Tl2MgUSe4 in #10 by r2SCAN+rVV10 → formation energy -1.1 eV per atom
Zr2Ta2NbCo in #12 by DFT-r2SCAN → formation energy -0.1 eV per atom
MoAlGe in #107 by RPA@r2SCAN → formation energy -0.2 eV per atom
W2RuIr in #51 by DFT-r2SCAN → formation energy -0.1 eV per atom
La2Cu3ZnSn4 in #115 by DFT-r2SCAN → formation energy -0.5 eV per atom
MnAu4Mg3 in I4/mmm by DFT-r2SCAN (remark: doubtful: it includes the strain energy of another functional's geometry) → formation energy -0.5 eV per atom
Rb2ScSbSe4 in #10 by DFT-PBEsol → formation energy -1.1 eV per atom
RbTlIn2Cl4 in #10 by DFT (LDA) (remark: doubtful: it includes the strain energy of another functional's geometry) → formation energy -1.2 eV per atom
ScZrMnNi3 in #160 by DFT-r2SCAN → formation energy -0.4 eV per atom
WSeS in #174 by r2SCAN+rVV10 → formation energy -0.7 eV per atom
TaCoIr in P63/mmc by DFT-r2SCAN → formation energy -0.4 eV per atom
Ba2Ir2Al7In in P2/m by DFT (LDA) (remark: doubtful: it includes the strain energy of another functional's geometry) → formation energy -0.5 eV per atom
In5AsP4 in #115 by r2SCAN+rVV10 → formation energy -0.4 eV per atom
LaRu2SiP in #107 by DFT-HSE06 (remark: doubtful: it includes the strain energy of another functional's geometry) → formation energy -1.2 eV per atom
CsTlThBr6 in #163 by r2SCAN+rVV10 → formation energy -1.7 eV per atom
Pd3AgSn2Sb6 in #148 by AM05 (remark: doubtful: it includes the strain energy of another functional's geometry) → formation energy -0.2 eV per atom